Calculations on spinel Sc₂CdSe₄ with DFT (r2SCAN) (remark: without LO-TO splitting) yield a top zone-centre optical mode of 299 cm^-1.